r2SCAN run on Cu2PdSi (space group I-4m2) finished: CIELAB lightness = 77, colour parameter a* = 2, CIE b* = 5, metric chroma C*ab = 5
r2SCAN run on La1 P5 Y4 (space group Immm) finished: CIELAB lightness = 65, colour parameter a* = 2, CIE b* = 0.00, metric chroma C*ab = 2
r2SCAN run on Mg1 Rh5 Si2 Y2 (space group P4/mbm) finished: CIELAB lightness = 79, colour parameter a* = -1, CIE b* = 14, metric chroma C*ab = 14
r2SCAN run on Al2 C1 N1 Nb4 (space group P3̄m1) finished: CIELAB lightness = 75, colour parameter a* = 3, CIE b* = 2, metric chroma C*ab = 3